At the HSE06 + SOC level, the CdMgSe (75% Cd)–CdSSe (68.75% Se) heterointerface, (001) orientation, at the in-plane lattice constant of ZnTe shows a CBO (CdS0.3125Se0.6875 − Cd0.75Mg0.25Se) of -0.254 eV, a VBO (Cd0.75Mg0.25Se − CdS0.3125Se0.6875) of -0.067 eV, a theoretical band gap of Cd0.75Mg0.25Se of 1.843 eV and a theoretical band gap of CdS0.3125Se0.6875 of 1.523 eV.
At the a dielectric-dependent hybrid + SOC level, the NaTaO3–PbGeO3 heterointerface, (001) orientation, at the in-plane lattice constant of LaAlO3 (remark: this method failed a lab check: barrier for electrons) shows a CBO (PbGeO3 − NaTaO3) of -2.219 eV.